DFT results

PBEsol+SOC predicts that HfCuSi$_2$ (space group P4/nmm, No. 129) has a r.m.s. band velocity at the Fermi level of 0.55 ×10⁶ m/s, an Allen–Dynes logarithmically averaged phonon energy of 23 meV, a coupling-weighted RMS phonon energy of 28 meV, an Eliashberg function moment 2∫ω α²F(ω) dω of 280 meV², a median phonon energy weighted by α²F(ω)/ω of 23 meV and a maximum phonon energy of 48 meV.
r2SCAN gives CaZnSn (space group P6$_3$mc, No. 186) a r.m.s. band velocity at the Fermi level of 0.54 ×10⁶ m/s, a density of states at the Fermi level for both spins of 0.08 per eV per atom, a λ$_e$-ph of 0.09, an electron–phonon transport coupling constant λ$_{tr}$ of 0.09, a λ$_{tr}$-weighted median phonon energy of 14 meV and a phonon energy ħω below which 50% of the resistivity ρ(77 K) arises of 12 meV.